ordered AgGaSe<sub>1.5</sub>S<sub>0.5</sub> in C2, monoclinic
functional: DFT-r2SCAN
volume of the conventional unit cell: 381.9 Å³
number of atoms in the cell: 16

Ag<sub>2</sub>InGaTe<sub>4</sub> in I-42m, tetragonal
functional: DFT-PBEsol
unit-cell volume: 502.3 Å³
number of formula units Z: 2

Cs<sub>2</sub>TeI<sub>2</sub>Cl<sub>4</sub> in I4/mmm, tetragonal
functional: r²SCAN+rVV10
unit cell volume: 643.7 Å³
number of formula units Z: 2

Ti3HfCN3 in P4/mmm
functional: GFN1-xTB (tight binding)
cell volume: 77.83 Å³
number of atoms in the cell: 8

TiRhAl<sub>2</sub> in P4/mmm, tetragonal
functional: MACE-MPA-0 (machine-learned potential)
cell volume: 59.40 Å³
number of atoms in the cell: 4

NbNi<sub>9</sub>Al<sub>2</sub> in P4/mmm, tetragonal
functional: DFT-r2SCAN
cell volume (Z = 1): 135.6 Å³

CrTiV<sub>2</sub>O<sub>10</sub> in P-4m2, tetragonal
functional: r²SCAN+rVV10
unit cell volume (14 atoms): 176.4 Å³

AlBN<sub>2</sub> in R3m, rhombohedral
functional: AM05
unit cell volume (hexagonal axes): 195.6 Å³
number of formula units Z: 6

CdAs<sub>2</sub>O<sub>6</sub> (cadmium metaarsenate) in P-31m, trigonal
functional: r²SCAN-L
cell volume V (Z = 1): 101.6 Å³
volume per atom: 11.29 Å³

TiB (titanium monoboride) in Pnma, orthorhombic
functional: DFT-r2SCAN
unit cell volume: 84.72 Å³
number of formula units Z: 4

Bi<sub>2</sub>O<sub>3</sub> (bismuth oxide) in R-3c, rhombohedral
functional: MACE-MPA-0 (machine-learned potential)
unit cell volume (hexagonal axes): 510.1 Å³
number of atoms in the cell: 30
volume per atom: 17.00 Å³

Cd<sub>2</sub>In<sub>2</sub>O<sub>5</sub> in P-3m1, trigonal
functional: PBE+D3(BJ)
unit-cell volume: 120.7 Å³
number of atoms in the cell: 9

GaP (gallium phosphide) in R-3m, rhombohedral
functional: RPBE+D3
volume of the conventional unit cell (hexagonal axes): 253.0 Å³
number of formula units Z: 6

AgInGe<sub>2</sub>O<sub>6</sub> in R3, rhombohedral
functional: DFT-r2SCAN
unit cell volume (hexagonal axes): 314.4 Å³
number of formula units Z: 3

AlSnTe in C2/m, monoclinic
functional: rVV10
unit cell volume (Z = 4): 405.4 Å³
volume per atom: 33.78 Å³

Cs2K2TeSe in Imma
functional: PBE0
unit cell volume: 1061 Å³
number of atoms in the cell: 24

BeGeAsP in Pm, monoclinic
functional: SevenNet-0 (machine-learned potential)
unit cell volume (Z = 2): 151.2 Å³

Cs<sub>7</sub>SbTe<sub>2</sub> in P2<sub>1</sub>/m, monoclinic
functional: r²SCAN+rVV10
volume of the unit cell (Z = 2): 1073 Å³
volume per atom: 53.63 Å³

In<sub>4</sub>Bi<sub>3</sub>Sb in I4mm, tetragonal
functional: DFT-r2SCAN
remark: doubtful: it relaxed to a cell whose proportions differ from the given one's by over 8%
volume of the conventional unit cell (16 atoms): 500.4 Å³

TaGe in Cmmm, orthorhombic
functional: DFT-PBEsol
unit cell volume (4 atoms): 75.24 Å³

ZnO in P42/mnm
functional: DFT-r2SCAN
unit cell volume (8 atoms): 98.75 Å³
volume per atom: 12.34 Å³

Cu<sub>3</sub>AuSn<sub>2</sub> in P-3m1, trigonal
functional: DFT-HSE06
volume of the conventional unit cell (Z = 1): 101.1 Å³
volume per atom: 16.85 Å³

La<sub>3</sub>Au<sub>2</sub>Si<sub>4</sub> in C2/m, monoclinic
functional: DFT-PBEsol
cell volume: 397.3 Å³
number of formula units Z: 2

TiPt<sub>2</sub>Zn in Fm-3m, cubic
functional: DFT-r2SCAN
volume of the conventional unit cell (16 atoms): 239.2 Å³

Cs<sub>2</sub>Ba<sub>2</sub>STe<sub>2</sub> in C2/m, monoclinic
functional: DFT-PBEsol
cell volume (Z = 2): 609.0 Å³
volume per atom: 43.50 Å³

MgPd<sub>2</sub>Sb in P4/mmm, tetragonal
functional: DFT-r2SCAN
cell volume V (Z = 1): 68.68 Å³

K2NiF4-type calcium orthogermanate
functional: DFT-HSE06
volume of the conventional unit cell (Z = 2): 163.4 Å³

AgCo2AlTe4 in I-42m
functional: r²SCAN+rVV10
remark: not the ground state; doubtful
volume of the unit cell (Z = 2): 412.7 Å³

Li2PaF6 in P-31m
functional: DFT-r2SCAN
volume of the unit cell: 109.4 Å³
number of formula units Z: 1

MoTa<sub>2</sub> in P-3m1, trigonal
functional: PET-OMat-S (machine-learned potential)
conventional cell volume: 52.10 Å³
number of atoms in the cell: 3

Mn<sub>3</sub>Sn in Pm-3m, cubic
functional: MS-PBEl
remark: not the ground state
volume of the conventional unit cell: 60.55 Å³
number of atoms in the cell: 4

TiMo<sub>5</sub>NiPt in Pmm2, orthorhombic
functional: SevenNet-0 (machine-learned potential)
cell volume: 123.6 Å³
number of atoms in the cell: 8